Simulation summary

FeScGaAlN4 in Cm | r²SCAN | unit cell volume (Z = 20): 1768 Å³
BaGe$_3$P$_2$S$_4$ in P1 | r2SCAN+rVV10 | unit cell volume: 233.6 Å³ | number of atoms in the cell: 10
ZnSe$_2$C$_2$O$_6$F$_6$ in R$\bar{3}$ | SevenNet-0+D3(BJ) (machine-learned potential) | unit cell volume (hexagonal axes, 51 atoms): 703.0 Å³
Fe$_6$Nb$_7$B$_8$ in P6/m | r²SCAN | unit-cell volume: 228.9 Å³ | number of formula units Z: 1 | volume per atom: 10.90 Å³
perovskite VScO$_3$ | HSE06 | cell volume V (20 atoms): 205.4 Å³ | volume per atom: 10.27 Å³
Er$_2$LaNC$_2$ in P$\bar{3}$m1 | MACE-MPA-0 (machine-learned potential) | unit cell volume: 100.4 Å³ | number of formula units Z: 1
Ta2VN5 in C2/m | r²SCAN | unit cell volume (Z = 4): 385.9 Å³
ReTaS$_4$ in P$\bar{6}$m2 | optB88-vdW | cell volume: 112.7 Å³ | number of formula units Z: 1
AgAu in Pmmn | EAM (force field) | unit cell volume (Z = 2): 67.30 Å³
Ni$_3$YSi$_2$ in P6$_3$/mmc | r²SCAN | volume of the conventional unit cell (12 atoms): 170.4 Å³
C$_4$N$_5$Se$_3$ in P$\bar{1}$ | r2SCAN+D3(BJ) | volume of the unit cell: 350.2 Å³ | number of formula units Z: 2 | volume per atom: 14.59 Å³
AgScTe2 in R-3m | r²SCAN | unit cell volume (hexagonal axes): 322.8 Å³ | number of formula units Z: 3
sulvanite-type TaCu$_3$Se$_4$ in P$\bar{4}$3m | r²SCAN | unit cell volume: 181.8 Å³ | number of atoms in the cell: 8
fcc Cu | r2SCAN+SOC | volume of the unit cell (4 atoms): 45.77 Å³ | volume per atom: 11.44 Å³
ordered Ga$_{0.25}$Al$_{0.25}$In$_{0.5}$Sb$_{0.25}$As$_{0.75}$ in Pmm2 | PBEsol | cell volume V (8 atoms): 214.2 Å³
In$_4$CN$_2$O in I$\bar{4}$2m | BEEF-vdW | conventional cell volume: 268.5 Å³ | number of formula units Z: 2
Nb2O5 in Pbam | PBEsol | unit cell volume (14 atoms): 246.9 Å³
ordered In$_{0.5}$Ga$_{0.5}$Se in P6$_3$mc | PBE+D3(BJ) | unit-cell volume (8 atoms): 214.7 Å³ | volume per atom: 26.84 Å³
Cu$_4$IrNb in F$\bar{4}$3m | r2SCAN+rVV10 | volume of the unit cell: 300.1 Å³ | number of atoms in the cell: 24
CdCaI$_4$ in P2/m | PBE+D3(BJ) | cell volume V (6 atoms): 224.1 Å³
Sc$_6$NS$_5$ in C2/m | r²SCAN | volume of the conventional unit cell (Z = 2): 401.0 Å³
NbZrCGe in P$\bar{3}$m1 | PBEsol | cell volume V: 120.5 Å³ | number of atoms in the cell: 8
MgTi6S12 in C2/m | r²SCAN | cell volume V: 743.7 Å³ | number of formula units Z: 2
Ga$_3$ScO$_6$ in R3 | SevenNet-0 (machine-learned potential) | cell volume (hexagonal axes): 315.8 Å³ | number of atoms in the cell: 30 | volume per atom: 10.53 Å³
Sc2GaSn3 in I41/amd | PBEsol | volume of the conventional unit cell (Z = 4): 514.5 Å³
Pb4MgSe5 in R-3m | PET-OMAD-S (machine-learned potential) | cell volume V (hexagonal axes, Z = 3): 802.5 Å³
HfSSe in P3m1 | LDA | volume of the unit cell: 66.03 Å³ | number of formula units Z: 1
Al2B3N5 in I-4m2 | PET-OMat-S (machine-learned potential) | volume of the unit cell: 153.1 Å³ | number of atoms in the cell: 20
GaRe$_2$ in P6$_3$/mmc | r²SCAN | unit cell volume: 87.84 Å³ | number of formula units Z: 2
Ru$_3$Y$_2$Ge$_5$ in Ibam | r²SCAN | cell volume V (Z = 4): 701.2 Å³ | volume per atom: 17.53 Å³
Cd4SSe2Te in P3m1 | PBE | cell volume V (8 atoms): 240.9 Å³
CsCl-type RbI in Pm$\bar{3}$m | SevenNet-l3i5 (machine-learned potential) | cell volume V: 90.07 Å³ | number of atoms in the cell: 2